Crystal	Space group	Theory	Remark	Result
Ag$_{2}$TaSbO$_{6}$	#225	r²SCAN	has imaginary modes	frequency of the most unstable phonon mode -150 1/cm; max. phonon frequency 931 1/cm
PbTiO$_{3}$	#167	r²SCAN	has imaginary modes	frequency of the most unstable phonon mode -171 1/cm; max. phonon frequency 800 1/cm
BaZrGe$_{3}$O$_{9}$	#188	r²SCAN	has imaginary modes	frequency of the most unstable phonon mode -11 1/cm; max. phonon frequency 922 1/cm
Sr$_{3}$Zr$_{2}$O$_{7}$	#139	r²SCAN	has imaginary modes	frequency of the most unstable phonon mode -146 1/cm; max. phonon frequency 845 1/cm; highest LO phonon frequency at Γ 745 1/cm
CrTiSnO$_{6}$	#102	r²SCAN+U	has imaginary modes	frequency of the most unstable phonon mode -51 1/cm; max. phonon frequency 795 1/cm
MgZnSe$_{2}$	#156	r²SCAN	has imaginary modes	frequency of the most unstable phonon mode -26 1/cm; max. phonon frequency 314 1/cm; highest LO phonon frequency at Γ 314 1/cm
GeS	P4/nmm	r²SCAN+rVV10	has imaginary modes	frequency of the most unstable phonon mode -138 1/cm; max. phonon frequency 315 1/cm; highest LO phonon frequency at Γ 309 1/cm
Bi$_{4}$Cu$_{3}$V$_{2}$O$_{14}$	#2	r²SCAN	has imaginary modes	frequency of the most unstable phonon mode -28 1/cm; max. phonon frequency 936 1/cm; highest LO phonon frequency at Γ 936 1/cm
BaHfSe$_{2}$S	#123	r²SCAN+rVV10	has imaginary modes	frequency of the most unstable phonon mode -82 1/cm; max. phonon frequency 441 1/cm; highest LO phonon frequency at Γ 425 1/cm
AgNbTeO$_{6}$	#163	r²SCAN	has imaginary modes	frequency of the most unstable phonon mode -17 1/cm; max. phonon frequency 721 1/cm
Tl2CeSb2S6	C2/m	r²SCAN+rVV10	has imaginary modes	frequency of the most unstable phonon mode -48 1/cm; max. phonon frequency 287 1/cm; highest LO phonon frequency at Γ 286 1/cm
BaSr$_{2}$PtO$_{6}$	#14	r²SCAN	has imaginary modes	frequency of the most unstable phonon mode -81 1/cm